Crystal & Symmetry & Method & Result \\
\hline
CsCd13 & Fm-3c & r²SCAN & volume of the conventional unit cell (Z = 8) 2708 Å³; volume per atom 24.18 Å³ \\
Ag$_{2}$Ga$_{2}$SeTe$_{3}$ & Fmm2 & AM05 & conventional cell volume 945.4 Å³; number of atoms in the cell 32 \\